DFT results

| Formula | Symmetry | Functional | Reflectance at 450 nm [%] | Reflectance at 550 nm [%] | Reflectance at 633 nm [%] | Reflectance at 650 nm [%] |
|---|---|---|---|---|---|---|
| Ga-Al compound Ga₇Al₅ | C2/m | r2SCAN | 95 | 95 | 95 | 95 |